Calculated properties

## Cu2HgGeSeS3 (space group Cm)
r2SCAN meta-GGA results
volume of the conventional unit cell: 330.9 Å³
number of atoms in the cell: 16
volume per atom: 20.68 Å³

## stannite Cu2ZnGeS4
DFT (PBEsol) results
unit cell volume: 290.8 Å³
number of atoms in the cell: 16

## MgAu5Sn (space group P4/mmm)
PET-OMat-S (machine-learned potential) results
unit cell volume (7 atoms): 140.1 Å³

## tetragonal perovskite SrSnO3
PET-OMat-S (machine-learned potential) results
unit-cell volume (Z = 4): 275.2 Å³

## Sn2STe (space group P4/mmm)
DFT (PBEsol) results
conventional cell volume (4 atoms): 111.0 Å³

## Ag2CaSrCl6 (space group R3)
r2SCAN meta-GGA results
unit cell volume (hexagonal axes): 806.7 Å³
number of formula units Z: 3

## C10H7I2NO3S (space group P-1)
r2SCAN+D3(BJ) results
cell volume: 628.5 Å³
number of atoms in the cell: 48

## RbKH2 (space group P4/mmm)
r2SCAN meta-GGA results
volume of the unit cell: 99.82 Å³
number of formula units Z: 1

## Mg(HSO4)2·H2O (space group P21/c)
r2SCAN+rVV10 results
volume of the unit cell (64 atoms): 624.0 Å³

## Y3ScAl4O12 (space group Pm)
r2SCAN+D3(BJ)-ATM results
unit-cell volume: 198.4 Å³
number of atoms in the cell: 20
volume per atom: 9.921 Å³

## Ta3Nb2W (space group Cmmm)
HSE06 hybrid DFT results
unit cell volume: 210.8 Å³
number of atoms in the cell: 12

## orthorhombic TbMnO3
r2SCAN meta-GGA results
cell volume: 226.8 Å³
number of atoms in the cell: 20

## HfTiO4 (space group C2/m)
r2SCAN meta-GGA results
unit-cell volume (24 atoms): 315.0 Å³
volume per atom: 13.12 Å³

## SnS (space group P21/m)
HSE06+D3 results
cell volume V: 90.96 Å³
number of atoms in the cell: 4
volume per atom: 22.74 Å³

## Cr5Ge3C (space group P63/mcm)
DFT (PBEsol) results
unit cell volume: 208.5 Å³
number of formula units Z: 2
volume per atom: 11.58 Å³

## BaSn2Sb2 (space group P63/mmc)
r2SCAN+rVV10 results
unit-cell volume: 338.6 Å³
number of formula units Z: 2
volume per atom: 33.86 Å³

## Sc3HfN4 (space group Pm-3m)
r2SCAN meta-GGA results
cell volume: 90.88 Å³
number of atoms in the cell: 8

## TaSi2CGe2 (space group P3m1)
DFT (PBEsol) results
volume of the unit cell (Z = 1): 92.31 Å³

## Nb5In (space group P4/mmm)
DFT (PBEsol) results
unit cell volume (6 atoms): 108.5 Å³
volume per atom: 18.08 Å³

## SrScAs (space group P4/nmm)
LAK results
conventional cell volume (6 atoms): 182.4 Å³

## TaW2N5 (space group Pca21)
r2SCAN meta-GGA results
unit cell volume: 358.1 Å³
number of formula units Z: 4
volume per atom: 11.19 Å³

## MgRh2NiC (space group P4/mmm)
HISS results
cell volume (Z = 1): 60.07 Å³

## δ-AuSn
SCAN results
unit cell volume: 89.34 Å³
number of formula units Z: 2
volume per atom: 22.33 Å³

## Hf2WC3 (space group I4/mmm)
DFT (PBEsol) results
unit-cell volume: 137.1 Å³
number of atoms in the cell: 12

## WPF (space group P-6m2)
PBE+D3(BJ) results
volume of the conventional unit cell (6 atoms): 88.40 Å³
volume per atom: 14.73 Å³

## CoAuSn2 (space group P-3m1)
r2SCAN+rVV10 results
unit-cell volume: 76.08 Å³
number of atoms in the cell: 4
volume per atom: 19.02 Å³

## TaNb2Sb3 (space group I41md)
r2SCAN meta-GGA results
cell volume (Z = 4): 509.2 Å³

## PtGe2 (space group Pnnm)
r2SCAN meta-GGA results
conventional cell volume: 106.4 Å³
number of atoms in the cell: 6
volume per atom: 17.73 Å³

## Li3La2NpS6 (space group C2/m)
r2SCAN meta-GGA results
cell volume: 547.0 Å³
number of formula units Z: 2
volume per atom: 22.79 Å³

## SrZrO3 (space group P63/mmc)
rigid-ion Morse (force field) results
volume of the unit cell: 454.9 Å³
number of atoms in the cell: 30

## K2LaRuO6 (space group Fm-3m)
BEEF-vdW results
unit cell volume: 637.1 Å³
number of atoms in the cell: 40
volume per atom: 15.93 Å³

## PdPtS2 (space group I4122)
DFT (PBEsol) results
volume of the unit cell: 293.4 Å³
number of formula units Z: 4